Task: estimate the r²SCAN+rVV10 result for C23H12OS2 (C2, no. 5).
Answer: sulfur 3p occupation number per atom 3.7 and S 3p-band center vs. VBM (occupied states) -4.15 eV